| Formula | Space group | Theory | Remark | Result |
|---|---|---|---|---|
| MgNiGa | I4mm, no. 107 | MS0 | - | unit cell volume (6 atoms) 85.98 Å³ |
| V3W5 | Im-3m, no. 229 | DFT (PBEsol) | - | conventional cell volume (Z = 2) 233.9 Å³ |
| CsSnBr3 | R-3c | B3LYP | - | unit cell volume (hexagonal axes) 1264 Å³; number of atoms in the cell 30 |
| ReTe3 | Im-3, no. 204 | r²SCAN+rVV10 | - | unit-cell volume 856.3 Å³; number of atoms in the cell 32 |
| GaB2N2P | P3m1, no. 156 | BEEF-vdW | - | volume of the conventional unit cell (12 atoms) 137.8 Å³ |
| Cs2NiO2 | I4/mmm, no. 139 | MACE-MPA-0 (machine-learned potential) | - | cell volume V (Z = 2) 275.0 Å³; volume per atom 27.50 Å³ |
| magnesium germanium phosphide | Fdd2, no. 43 | hybrid DFT (HSE06) | - | volume of the conventional unit cell (Z = 8) 702.2 Å³ |
| BaSr2Mg6N6 | P-31m, no. 162 | r²SCAN+rVV10 | - | volume of the unit cell (Z = 1) 220.5 Å³ |
| GeSn2 | I-4m2 | PET-OMat-S (machine-learned potential) | - | volume of the conventional unit cell (Z = 4) 387.1 Å³; volume per atom 32.25 Å³ |
| Sc5Zr3 | Cmmm, no. 65 | DFT (r2SCAN) | - | unit cell volume 383.7 Å³; number of formula units Z 2; volume per atom 23.98 Å³ |
| ScTiO3 | Pnma, no. 62 | r²SCAN+U | - | volume of the conventional unit cell 213.4 Å³; number of atoms in the cell 20 |
| C36 TaCo2 | - | MACE-MPA-0 (machine-learned potential) | - | unit cell volume 306.1 Å³; number of atoms in the cell 24 |
| PaCu2Sn | P63/mmc, no. 194 | DFT (r2SCAN) | - | cell volume V (8 atoms) 150.5 Å³ |
| Fe3CrO6 | Pc | r²SCAN+U | - | cell volume V (20 atoms) 200.6 Å³; volume per atom 10.03 Å³ |
| Be2Sn2As3P | C2, no. 5 | DFT (r2SCAN) | - | unit-cell volume 346.1 Å³; number of formula units Z 2; volume per atom 21.63 Å³ |
| CuZnO2 | I41/amd, no. 141 | DFT (PBEsol) | doubtful | volume of the conventional unit cell 151.6 Å³; number of formula units Z 4; volume per atom 9.472 Å³ |